Simulation summary

## (0001)-oriented Zr$_2$CSe MAX phase surface (space group P6$_3$/mmc)
r²SCAN+rVV10 results
surface energy: 1.7 J/m²